Calculated properties

Within r²SCAN, AuSc (space group P2_1/m) is found to have a Sc 3d PDOS at EF (states/eV/Sc atom) of 0.90 and an Au 5d PDOS at EF (states/eV/Au atom) of 0.048.
C40 niobium disilicide was studied in r²SCAN, where its Nb 4d PDOS at EF (states/eV/Nb atom) equals 0.73 and its Si 3p PDOS at EF (states/eV/Si atom) equals 0.11.
Within r2SCAN+rVV10, La4AsSe3 (space group I4/mmm) is found to have a La 5d PDOS at EF (states/eV/La atom) of 0.72, a La 4f PDOS at EF (states/eV/La atom) of 0.17, an As 4s PDOS at EF (states/eV/As atom) of 0.003, an As 4p PDOS at EF (states/eV/As atom) of 0.099 and a Se 4p PDOS at EF (states/eV/Se atom) of 0.057.
RhNiSb6 (space group C2/m) was studied in r2SCAN+rVV10, where its Ni 3d PDOS at EF (states/eV/Ni atom) equals 0.63, its Rh 4d PDOS at EF (states/eV/Rh atom) equals 0.38, its Sb 5s PDOS at EF (states/eV/Sb atom) equals 0.071 and its Sb 5p PDOS at EF (states/eV/Sb atom) equals 0.23.
Sc4SnC2As (space group P-6m2) was studied in r²SCAN, where its Sc 3d PDOS at EF (states/eV/Sc atom) equals 0.18, its Sn 5s PDOS at EF (states/eV/Sn atom) equals 0.031, its Sn 5p PDOS at EF (states/eV/Sn atom) equals 0.27, its C 2p PDOS at EF (states/eV/C atom) equals 0.024, its As 4s PDOS at EF (states/eV/As atom) equals 0.006 and its As 4p PDOS at EF (states/eV/As atom) equals 0.44.
Sr2Ni3CuSb4 (space group P-4m2) was studied in r²SCAN, where its Sr 4d PDOS at EF (states/eV/Sr atom) equals 0.27, its Ni 3d PDOS at EF (states/eV/Ni atom) equals 0.62, its Cu 3d PDOS at EF (states/eV/Cu atom) equals 0.12, its Sb 5s PDOS at EF (states/eV/Sb atom) equals 0.045 and its Sb 5p PDOS at EF (states/eV/Sb atom) equals 0.39.
Mg8Pd2Au (space group C2/m) was studied in r²SCAN, where its Pd 4d PDOS at EF (states/eV/Pd atom) equals 0.099 and its Au 5d PDOS at EF (states/eV/Au atom) equals 0.045.
Within r²SCAN, NiBiSe (space group P2_13) is found to have a Bi 6s PDOS at EF (states/eV/Bi atom) of 0.060, a Bi 6p PDOS at EF (states/eV/Bi atom) of 0.21, a Ni 3d PDOS at EF (states/eV/Ni atom) of 0.79 and a Se 4p PDOS at EF (states/eV/Se atom) of 0.36.
Within r²SCAN, VTiGeC (space group P-3m1) is found to have a Ti 3d PDOS at EF (states/eV/Ti atom) of 0.44, a V 3d PDOS at EF (states/eV/V atom) of 0.72, a Ge 4s PDOS at EF (states/eV/Ge atom) of 0.015, a Ge 4p PDOS at EF (states/eV/Ge atom) of 0.17 and a C 2p PDOS at EF (states/eV/C atom) of 0.045.
Within r²SCAN, Y2Zn2Ga (space group Cmmm) is found to have an Y 4d PDOS at EF (states/eV/Y atom) of 1.24, a Zn 3d PDOS at EF (states/eV/Zn atom) of 0.019, a Ga 4s PDOS at EF (states/eV/Ga atom) of 0.023 and a Ga 4p PDOS at EF (states/eV/Ga atom) of 0.47.
Within r²SCAN, In2Pd3RhLa2 (space group P3m1) is found to have a La 5d PDOS at EF (states/eV/La atom) of 0.62, a La 4f PDOS at EF (states/eV/La atom) of 0.060, a Rh 4d PDOS at EF (states/eV/Rh atom) of 0.37, a Pd 4d PDOS at EF (states/eV/Pd atom) of 0.15, an In 5s PDOS at EF (states/eV/In atom) of 0.044 and an In 5p PDOS at EF (states/eV/In atom) of 0.52.
U3Tl2CsSe8 (space group Cm) was studied in r2SCAN+rVV10, where its Tl 6s PDOS at EF (states/eV/Tl atom) equals 0.002, its Tl 6p PDOS at EF (states/eV/Tl atom) equals 0.005, its U 6d PDOS at EF (states/eV/U atom) equals 0.032, its U 5f PDOS at EF (states/eV/U atom) equals 0.42 and its Se 4p PDOS at EF (states/eV/Se atom) equals 0.015.
Sn2Zn4La3 (space group C2/m) was studied in r²SCAN, where its La 5d PDOS at EF (states/eV/La atom) equals 0.86, its La 4f PDOS at EF (states/eV/La atom) equals 0.070, its Zn 3d PDOS at EF (states/eV/Zn atom) equals 0.007, its Sn 5s PDOS at EF (states/eV/Sn atom) equals 0.007 and its Sn 5p PDOS at EF (states/eV/Sn atom) equals 0.13.
ScY3Ca4Se8 (space group R-3m) was studied in r²SCAN, where its Ca 3d PDOS at EF (states/eV/Ca atom) equals 0.29, its Y 4d PDOS at EF (states/eV/Y atom) equals 0.99, its Sc 3d PDOS at EF (states/eV/Sc atom) equals 1.76 and its Se 4p PDOS at EF (states/eV/Se atom) equals 0.063.
Ga3AuMg3Ge2 (space group P-62m) was studied in r²SCAN, where its Au 5d PDOS at EF (states/eV/Au atom) equals 0.098, its Ga 4s PDOS at EF (states/eV/Ga atom) equals 0.14, its Ga 4p PDOS at EF (states/eV/Ga atom) equals 0.19, its Ge 4s PDOS at EF (states/eV/Ge atom) equals 0.033 and its Ge 4p PDOS at EF (states/eV/Ge atom) equals 0.25.
Ti11Au4Zn9 (space group Cmmm) was studied in r²SCAN, where its Ti 3d PDOS at EF (states/eV/Ti atom) equals 0.82, its Au 5d PDOS at EF (states/eV/Au atom) equals 0.091 and its Zn 3d PDOS at EF (states/eV/Zn atom) equals 0.012.